First-principles data

formula & space group & method & result \\
\hline
La$_3$Ni$_2$Cu$_3$ & Cmcm, No. 63 & DFT-r2SCAN & per-atom electron population of the occupied La(5d) states 2.3; occupied La 5d band centre relative to E$_F$ -2.17 eV; per-atom electron population of the occupied La(4f) states 0.2; occupied La 4f band centre relative to E$_F$ -1.81 eV; per-atom electron population of the occupied Ni(3d) states 8.9; occupied Ni 3d band centre relative to E$_F$ -1.67 eV \\
Sc$_2$PBr$_2$ & P$\bar{3}$m1, No. 164 & r2SCAN+rVV10 & per-atom electron population of the occupied Sc(3d) states 1.8; occupied Sc 3d band centre relative to E$_F$ -3.40 eV; per-atom electron population of the occupied P(3p) states 4.1; occupied P 3p band centre relative to E$_F$ -3.61 eV; per-atom electron population of the occupied Br(4p) states 5.4; occupied Br 4p band centre relative to E$_F$ -4.93 eV \\
AgMn$_2$InS$_4$ & I$\bar{4}$2m, No. 121 & DFT-r2SCAN & per-atom electron population of the occupied In(5p) states 1.6; per-atom electron population of the occupied S(3p) states 4.9; normalized first moment of the occupied S 3p projected density of states about the VBM -2.82 eV \\
C$_{12}$H$_{12}$CrO$_6$ & R3c, No. 161 & r2SCAN+rVV10 & per-atom electron population of the occupied O(2p) states 4.3; normalized first moment of the occupied O 2p projected density of states about the VBM -5.64 eV \\
U$_2$Ni$_2$In & P4/mbm, No. 127 & DFT-r2SCAN & per-atom electron population of the occupied U(6d) states 2.9; occupied U 6d band centre relative to E$_F$ -2.56 eV; per-atom electron population of the occupied U(5f) states 2.9; occupied U 5f band centre relative to E$_F$ -0.70 eV; per-atom electron population of the occupied Ni(3d) states 8.7; occupied Ni 3d band centre relative to E$_F$ -2.33 eV \\
Hf$_2$Pt$_4$Zn$_3$ & C2/m, No. 12 & DFT-r2SCAN & per-atom electron population of the occupied Hf(5d) states 3.3; occupied Hf 5d band centre relative to E$_F$ -3.60 eV; per-atom electron population of the occupied Pt(5d) states 9.0; occupied Pt 5d band centre relative to E$_F$ -4.11 eV; per-atom electron population of the occupied Zn(3d) states 9.9; occupied Zn 3d band centre relative to E$_F$ -7.90 eV \\
RuIrCu & P4/nmm, No. 129 & DFT-r2SCAN & per-atom electron population of the occupied Ru(4d) states 7.1; occupied Ru 4d band centre relative to E$_F$ -3.28 eV; per-atom electron population of the occupied Ir(5d) states 7.9; occupied Ir 5d band centre relative to E$_F$ -3.63 eV; per-atom electron population of the occupied Cu(3d) states 9.7; occupied Cu 3d band centre relative to E$_F$ -2.84 eV \\
Na$_3$Am$_2$(BO$_3$)$_3$ & Amm2, No. 38 & DFT-r2SCAN & per-atom electron population of the occupied O(2p) states 4.9; normalized first moment of the occupied O 2p projected density of states about the VBM -4.45 eV \\
MgTi3N & Cmcm & DFT-r2SCAN & per-atom electron population of the occupied Ti(3d) states 2.9; occupied Ti 3d band centre relative to E$_F$ -1.53 eV; per-atom electron population of the occupied N(2p) states 4.2; occupied N 2p band centre relative to E$_F$ -5.36 eV \\
TlLaMgTe$_3$ & Cmcm, No. 63 & r2SCAN+rVV10 & per-atom electron population of the occupied Tl(6s) states 2.0; normalized first moment of the occupied Tl 6s projected density of states about the VBM -4.62 eV; per-atom electron population of the occupied Tl(6p) states 1.0; per-atom electron population of the occupied La(5d) states 1.9; per-atom electron population of the occupied La(4f) states 0.2; normalized first moment of the occupied La 4f projected density of states about the VBM -0.93 eV \\
AgCdInSe$_3$ & Cm, No. 8 & r2SCAN+rVV10 & per-atom electron population of the occupied In(5p) states 1.6; per-atom electron population of the occupied Se(4p) states 4.8; normalized first moment of the occupied Se 4p projected density of states about the VBM -2.90 eV \\
C16H12CdN10O6 & P-1 & r2SCAN+rVV10 & per-atom electron population of the occupied Cd(4d) states 9.9; normalized first moment of the occupied Cd 4d projected density of states about the VBM -6.24 eV; per-atom electron population of the occupied C(2p) states 2.6; normalized first moment of the occupied C 2p projected density of states about the VBM -4.75 eV; per-atom electron population of the occupied O(2p) states 4.4; normalized first moment of the occupied O 2p projected density of states about the VBM -3.20 eV \\
Zr3TiF15 & C2/c & r2SCAN+U & per-atom electron population of the occupied Zr(4d) states 1.4; normalized first moment of the occupied Zr 4d projected density of states about the VBM -7.45 eV; per-atom electron population of the occupied Ti(3d) states 1.9; normalized first moment of the occupied Ti 3d projected density of states about the VBM -3.42 eV; per-atom electron population of the occupied F(2p) states 5.6; normalized first moment of the occupied F 2p projected density of states about the VBM -5.88 eV \\
KHgP$_3$O$_9$ & P2$_1$2$_1$2$_1$, No. 19 & DFT-r2SCAN & per-atom electron population of the occupied O(2p) states 5.0; normalized first moment of the occupied O 2p projected density of states about the VBM -2.89 eV \\
ScMn$_6$Sn$_2$Ge$_4$ & P6/mmm, No. 191 & DFT-r2SCAN & per-atom electron population of the occupied Sc(3d) states 2.0; occupied Sc 3d band centre relative to E$_F$ -2.08 eV; per-atom electron population of the occupied Mn(3d) states 5.9; occupied Mn 3d band centre relative to E$_F$ -2.11 eV; per-atom electron population of the occupied Sn(5s) states 1.4; occupied Sn 5s band centre relative to E$_F$ -7.84 eV \\
Sc5Ge2Sb2 & Cmce & DFT-r2SCAN & per-atom electron population of the occupied Sb(5s) states 1.6; occupied Sb 5s band centre relative to E$_F$ -9.87 eV; per-atom electron population of the occupied Sb(5p) states 4.0; occupied Sb 5p band centre relative to E$_F$ -3.05 eV \\